Calculated properties

| Formula | Symmetry | Functional | Result |
|---|---|---|---|
| K2CuSbBr6 | Fm-3m | r²SCAN | unit cell volume (Z = 4) 1265 Å³; volume per atom 31.63 Å³ |
| CsRb2LaCl6 | R3 | r²SCAN+rVV10 | unit cell volume (hexagonal axes, Z = 3) 1160 Å³ |
| BiF3 | P63/mmc, no. 194 | HSE | unit cell volume 103.6 Å³; number of formula units Z 2 |
| MnFe6Pt2Co | P4mm, no. 99 | PET-OMat-S (machine-learned potential) | unit cell volume (10 atoms) 124.2 Å³; volume per atom 12.42 Å³ |
| LiBaSb | P63/mmc, no. 194 | r²SCAN | unit cell volume (6 atoms) 193.1 Å³ |
| Mn2AlGa | P4/mmm, no. 123 | SevenNet-0 (machine-learned potential) | unit cell volume 52.92 Å³; number of formula units Z 1; volume per atom 13.23 Å³ |
| VWS3Se | P3m1, no. 156 | rVV10 | unit cell volume (12 atoms) 226.9 Å³; volume per atom 18.90 Å³ |
| YBiCu2Te4 | P2/m | GGA-PBEsol | unit cell volume 220.5 Å³; number of atoms in the cell 8; volume per atom 27.56 Å³ |